Computed values

Sr₂Pt₆SiP (R-3m, No. 166) by r2SCAN -> mean atoms-in-molecules (AIM) charge on Sr 1.48 e, mean atoms-in-molecules (AIM) charge on Pt -0.75 e, mean atoms-in-molecules (AIM) charge on Si 1.46 e, mean atoms-in-molecules (AIM) charge on P 0.05 e
Fm-3m Ar(111) on R-3m KLaS2(0001), fit 2 by r2SCAN+rVV10 with HSE06 band edges -> VBO (Ar − KLaS₂) -7.63 eV, CBO (Ar − KLaS₂) -0.667 eV
AgAuCl₄ (silver tetrachloroaurate) (C2/c, No. 15), F_Cl, at (0.12, 0.02, 0.41), Wyckoff 8f, μ_i from equilibrium with the crystal's decomposition phases by r2SCAN+rVV10 with HSE06 band edges -> formation energy in the +1 charge state with the Fermi level at the valence band maximum -0.02 eV, formation energy in the 0 charge state with the Fermi level at the valence band maximum 0.15 eV, formation energy in the -1 charge state with the Fermi level at the valence band maximum 2.31 eV
Rb₂Sb₂Te₃S (P1, No. 1) by r2SCAN+rVV10 -> DOS-weighted average of E − E_VBM over occupied Te 5s states -10.20 eV, 5p orbital population per Te atom (occupied states) 4.6, DOS-weighted average of E − E_VBM over occupied Te 5p states -1.54 eV, 3p orbital population per S atom (occupied states) 4.8, DOS-weighted average of E − E_VBM over occupied S 3p states -2.17 eV
Sr₄CaMg₂ (R-3m, No. 166) by r2SCAN -> 4d-projected local density of states at the Fermi level per eV per strontium atom 1.23, 3d-projected local density of states at the Fermi level per eV per calcium atom 0.66
Fe₄P₃ (C2/m, No. 12) by r2SCAN -> intraband plasma frequency 1.83 eV, rms band velocity at the Fermi level 2.10 ×10⁵ m/s, ρ_0 × λ 34.3 ×10⁻¹⁶ Ω m², minimum unscreened plasma frequency 1.01 eV, maximum Drude plasma frequency 2.16 eV, ρ_0λ along the best axis 22.3 ×10⁻¹⁶ Ω m²
La₂SiO₅ (lanthanum oxyorthosilicate) (C2/c, No. 15), calculated at 600 K by r2SCAN -> median phonon mean free path for heat conduction 7.8 nm, median velocity of the phonons responsible for heat conduction 2.3 km/s, median phonon scattering time for heat-carrying modes 3.0 ps
Y₃Pd₄ (R-3, No. 148) by r2SCAN -> bulk resistivity at room temperature 34.0 μΩ cm
CaRh₆Si₃As (P-6m2, No. 187) by r2SCAN -> bulk modulus B 200 GPa
Sc₂Co₂RuIr (C2/m, No. 12) by r2SCAN -> average volume per atom 15.2 Å3/atom
Fe₃PS₆ (Cm, No. 8) by r2SCAN+rVV10 -> mass density 3.09 g/cc, energy relative to the most stable decomposition products 159 meV atom⁻¹, cohesive energy of the solid 4.05 eV/atom
Zr2RuGa3 (P63/mmc) by r2SCAN -> μ_0M 0.088 T, spin polarization at the Fermi level 53 %